DFT results

According to r2SCAN+rVV10, neutral V<sub>Cl</sub> in TaPNCl<sub>7</sub> (P2<sub>1</sub>/c, #14) (Wyckoff 4e, x = 0.21, y = 0.0, z = 0.41, chlorine-rich growth conditions) has an E<sub>f</sub> of 2.54 eV.
According to r2SCAN+SOC, the Y-Mg-Fe compound Y<sub>2</sub>MgFe<sub>2</sub> (Cmmm, #65) has a magnetization due to electron spin of 0.42 T.